Q: What does HSEsol give for A15 SnV$_3$?
A: The spin magnetic moment μ$_S$ on the vanadium atom is 1.88 μ_B.